Ca3(BH4)3(BO3) [Cmc21] / DFT-r2SCAN / NLO coefficient d_powder 0.45 pm/V / largest nonlinear optical coefficient d with fundamental and second harmonic polarised in the same direction 0.73 pm/V / Miller's rule coefficient Δ 0.071 pm/V
MgCdSe2 [Cm] / DFT-r2SCAN / NLO coefficient d_powder 6.41 pm/V / largest nonlinear optical coefficient d with fundamental and second harmonic polarised in the same direction 12.2 pm/V / Miller's rule coefficient Δ 0.090 pm/V
Si2TeSe3 [Cm] / DFT-r2SCAN / NLO coefficient d_powder 3.38 pm/V / largest nonlinear optical coefficient d with fundamental and second harmonic polarised in the same direction 5.42 pm/V / Miller's rule coefficient Δ 0.043 pm/V
Ba2TeO5 [C2] / DFT-r2SCAN / NLO coefficient d_powder 0.88 pm/V / largest nonlinear optical coefficient d with fundamental and second harmonic polarised in the same direction 1.48 pm/V / Miller's rule coefficient Δ 0.114 pm/V